Compound; Symmetry; Functional; Result; expt.
platinum silicide; Cmcm; PBEsol + spin-orbit coupling; "electron–phonon coupling constant λ 0.20; Σλ_ν/λ for the three lowest phonon branches (ν = 1–3) 61 %; superconducting transition temperature 0.00 K; anisotropic T_c 0.00 K; Sommerfeld constant γ including the electron-phonon factor (1 + λ) 1.0 mJ/(K² mol of formula units); D(E_F) including both spins 0.18 per eV per atom"; PtSi (B31, Pnma): superconducting temperature 0.88 K
ZrNi4P2; P42/mnm; r²SCAN; "electron–phonon coupling constant λ 0.42; Σλ_ν/λ for the three lowest phonon branches (ν = 1–3) 13 %; superconducting transition temperature 0.56 K; anisotropic T_c 0.91 K; McMillan superconducting critical temperature 0.64 K; Tc (Allen-Dynes) 0.65 K"; -
LuNi2Al3; P6/mmm; r²SCAN; "electron–phonon coupling constant λ 0.24; Σλ_ν/λ for the three lowest phonon branches (ν = 1–3) 17 %; superconducting transition temperature 0.00 K; anisotropic T_c 0.00 K; Sommerfeld constant γ including the electron-phonon factor (1 + λ) 6.6 mJ/(K² mol of formula units); D(E_F) including both spins 0.38 per eV per atom"; -
SmRh3C; Pm-3m; r²SCAN; "electron–phonon coupling constant λ 0.19; Σλ_ν/λ for the three lowest phonon branches (ν = 1–3) 27 %; superconducting T_c without 4f moments 0.00 K; superconducting critical temperature T_c in anisotropic theory with 4f magnetism ignored 0.00 K; Sommerfeld constant γ including the electron-phonon factor (1 + λ) 1.7 mJ/(K² mol of formula units); D(E_F) including both spins 0.12 per eV per atom"; -
Pt2Ge; I4/mmm; PBEsol + spin-orbit coupling; "electron–phonon coupling constant λ 0.29; Σλ_ν/λ for the three lowest phonon branches (ν = 1–3) 73 %; superconducting transition temperature 0.00 K; anisotropic T_c 0.11 K; Sommerfeld constant γ including the electron-phonon factor (1 + λ) 2.5 mJ/(K² mol of formula units); D(E_F) including both spins 0.27 per eV per atom"; -
YMgZn; P-62m; r²SCAN; "electron–phonon coupling constant λ 0.46; Σλ_ν/λ for the three lowest phonon branches (ν = 1–3) 28 %; superconducting transition temperature 0.59 K; anisotropic T_c 0.65 K; McMillan superconducting critical temperature 0.69 K; Tc (Allen-Dynes) 0.70 K"; -
CaPdCd; Pnma; r²SCAN; "electron–phonon coupling constant λ 0.21; Σλ_ν/λ for the three lowest phonon branches (ν = 1–3) 20 %; superconducting transition temperature 0.00 K; anisotropic T_c 0.00 K; Sommerfeld constant γ including the electron-phonon factor (1 + λ) 3.5 mJ/(K² mol of formula units); D(E_F) including both spins 0.41 per eV per atom"; -
SrIrGa6; P4/mmm; r²SCAN; "electron–phonon coupling constant λ 0.53; Σλ_ν/λ for the three lowest phonon branches (ν = 1–3) 31 %; superconducting transition temperature 1.1 K; anisotropic T_c 1.1 K; McMillan superconducting critical temperature 1.3 K; Tc (Allen-Dynes) 1.3 K"; -
MnCu3; I4/mmm; GGA-PBEsol; "EPC constant λ for minority-spin electrons 0.19; minority-spin transport electron-phonon coupling constant 0.23"; -
AlB2-type tantalum diboride; P6/mmm; PBEsol + spin-orbit coupling; "electron–phonon coupling constant λ 0.89; Σλ_ν/λ for the three lowest phonon branches (ν = 1–3) 72 %; superconducting transition temperature 11 K; anisotropic T_c 12 K; McMillan superconducting critical temperature 13 K; Tc (Allen-Dynes) 14 K"; -
Y3Cu4Ge4; Immm; r²SCAN; "electron–phonon coupling constant λ 0.18; Σλ_ν/λ for the three lowest phonon branches (ν = 1–3) 18 %; superconducting transition temperature 0.00 K; anisotropic T_c 0.00 K; Sommerfeld constant γ including the electron-phonon factor (1 + λ) 5.7 mJ/(K² mol of formula units); D(E_F) including both spins 0.19 per eV per atom"; -